First-principles data

tetragonal ordered Pd2Si0.75Ge0.25 [I4mm] by PET-OMat-S (machine-learned potential) => transverse acoustic velocity vT in polycrystalline form 2.016 km s⁻¹, Debye temperature (elastic) 274.3 K
orthorhombic ordered Mg0.25Zn0.75S0.5Se0.5 [Cmm2] by PBEsol => transverse acoustic velocity vT in polycrystalline form 2.481 km s⁻¹, Debye temperature (elastic) 297.2 K
BiTaO4 [P2/c], on the lattice of InTaO4 by PBEsol => transverse acoustic velocity vT in polycrystalline form 1.776 km s⁻¹, Debye temperature (elastic) 258.8 K
monoclinic Ba2Cu2Cd2S5 [C2/m] by PBEsol => transverse acoustic velocity vT in polycrystalline form 2.110 km s⁻¹, Debye temperature (elastic) 249.5 K
triclinic ordered AgZnInSe2.5S0.5 [P1] by PBEsol (remark: doubtful: it relaxed to a cell whose proportions differ from the given one's by over 8%) => transverse acoustic velocity vT in polycrystalline form 1.818 km s⁻¹, Debye temperature (elastic) 208.5 K
monoclinic BaFeSO [P21/m] by PBEsol (remark: doubtful: it relaxed to a cell whose proportions differ from the given one's by over 8%) => transverse acoustic velocity vT in polycrystalline form 2.704 km s⁻¹, Debye temperature (elastic) 339.0 K
Ni3AuSn2 [P63/mmc] by MACE-MPA-0 (machine-learned potential) => transverse acoustic velocity vT in polycrystalline form 2.202 km s⁻¹, Debye temperature (elastic) 285.3 K
orthorhombic La3Pd3PtGa4 [Imm2] by PET-MAD-S 1.6 (machine-learned potential) => transverse acoustic velocity vT in polycrystalline form 1.331 km s⁻¹, Debye temperature (elastic) 161.3 K